thortveitite-type manganese pyrophosphate; revPBE+D3 (remark: D3 may have made this false; in its own antiferromagnetic order); magnetic moment per atom: 0.0 Bohr magnetons per atom